Simulation summary

When Cu₅GaP [P4/mmm, no. 123] is calculated with DFT (r2SCAN), the reflectance (450 nm) is 41 %, the reflectance (550 nm) is 45 %, the reflectance (633 nm) is 51 % and the reflectance (650 nm) is 54 %.
When La₂MgZn₆ [P3̄m1, no. 164] is calculated with DFT (r2SCAN), the reflectance (450 nm) is 64 %, the reflectance (550 nm) is 63 %, the reflectance (633 nm) is 65 % and the reflectance (650 nm) is 66 %.
When Ti2MoCo [P4/mmm] is calculated with DFT (r2SCAN), the reflectance (450 nm) is 58 %, the reflectance (550 nm) is 59 %, the reflectance (633 nm) is 58 % and the reflectance (650 nm) is 59 %.
We ran DFT (r2SCAN) on La₂Pd₃Ge₂ [C2/m, no. 12] and found that its reflectance (450 nm) is 49 %, its reflectance (550 nm) is 47 %, its reflectance (633 nm) is 51 % and its reflectance (650 nm) is 52 %.